orthorhombic Ru₂CoCuAl₂ [Cmmm], (100) facet, 8.2 Å film
functional: r²SCAN
remark: doubtful
workfunction: 4.60 eV

hexagonal LuAuSi [P6₃mc], no spin
functional: r²SCAN
modulus of rigidity: 53 GPa
modulus of elasticity: 136 GPa

rhombohedral BiAsSe₃ [R3m]
functional: r²SCAN+rVV10
density ρ: 6.66 g cm⁻³
formation energy ΔEcp relative to the most competing phases: 53 meV atom⁻¹
cohesive energy of the solid: 2.98 eV per atom

rhombohedral TaNbCCl₂ [R3m]
functional: r²SCAN+rVV10
density ρ: 7.52 g cm⁻³
formation energy ΔEcp relative to the most competing phases: 136 meV atom⁻¹
cohesive energy of the solid: 6.20 eV per atom
total DOS at the Fermi energy: 0.29 per eV per atom

cubic ZrGa₃ [Pm3̄m]
functional: GGA-PBEsol
smallest principal value of the phonon-limited resistivity tensor at 300 K: 12.45 micro-ohm cm
ρ_max/ρ_min over crystal directions: 1.00
Ziman resistivity ρe-ph at T = 77 K: 2.18 micro-ohm cm
phonon-limited temperature coefficient of resistivity α (300 K): 0.35 % per K
Drude relaxation time at 300 K: 6.8 fs
PBEsol plasma energy: 7.61 eV

rhombohedral Sn₄As₃ [R3̄m], neutral missing tin atom (VSn) (6-fold site), 28-atom cell, Sn-rich
functional: r²SCAN
E_f: 0.58 eV

D022 NbPd3 [I4/mmm]
functional: GGA-PBEsol
unit cell dimension a: 3.878 angstrom
cell parameter along the c axis: 7.963 angstrom
density ρ: 11.43 g cm⁻³
average nearest-neighbor distance: 2.742 angstrom
minimum first-shell distance around Pd: 2.742 angstrom
maximum first-shell bond length around palladium: 2.779 angstrom
measured: a = 3.895, c = 7.913 Å (D022)

rhombohedral InSbTe₃ [R3m], atomically thin sheet, 3 layers
functional: PBE+D3(BJ)
cleavage energy Ecl: 0.49 J/m2

monoclinic Na₂AgBiO₄ [P2/m]
functional: r²SCAN
density ρ: 6.27 g cm⁻³
formation energy ΔEcp relative to the most competing phases: 26 meV atom⁻¹
cohesive energy of the solid: 3.50 eV per atom

orthorhombic SrWO₂N [Pmma]
functional: r²SCAN
cell volume per atom: 12.6 Å^3/atom

vacancy-ordered double perovskite rubidium hexachlorostannate
functional: GGA-PBEsol
softest optical mode frequency at q = 0 (negative if unstable): 18.87 cm^-1

cubic Cs₂TeI₆ (cesium tellurium iodide) [Fm3̄m]
functional: r²SCAN
cell volume per atom: 46.8 Å^3/atom

rhombohedral Pr₂MgAu₅Zn₂ [R3̄m]
functional: a learned potential, Reuss's bound at 300 K, on a structure that the potential relaxed and DFT didn't
Reuss bulk modulus at 300 K from a machine-learning interatomic potential: 92.1 GPa

orthorhombic CsYbI₃ [Pnma]
functional: r²SCAN
ΔHf: -1.78 eV per atom

triclinic samarium borate
functional: r²SCAN
ΔHf: -3.32 eV per atom

rhombohedral NaLi₂GaF₆ [R3]
functional: r²SCAN
ΔHf: -3.05 eV per atom